orthorhombic Br2H5N [Imm2] by r2SCAN+rVV10 → volume per atom 15.7 A^3/atom
La3GaCrS7 [P63] by r2SCAN → volume per atom 22.9 A^3/atom
RbTlGa2Te3 [C2/m] by r2SCAN+rVV10 → volume per atom 34.0 A^3/atom
orthorhombic NSTa [Pmmn] by r2SCAN → volume per atom 18.0 A^3/atom